DFT results

| crystal | space group | functional | polarization-dependent reflectance difference (633 nm) [points] | mean interband contribution to Im ε between 800 and 2500 nm | average C$_{abs}$/V of a small sphere in water (λ = 700–1350 nm) [μm² per μm³] | average C$_{abs}$/V of a small sphere in water (λ = 400–700 nm) [μm² per μm³] |
|---|---|---|---|---|---|---|
| DyTh3Pd12 | P4/mmm | r²SCAN | 0 | 5.1 | 2.0 | 7.6 |
| cubic BiTiWO$_6$ | F$\bar{4}$3m | r²SCAN | 0 | 4.7 | 32.0 | 3.4 |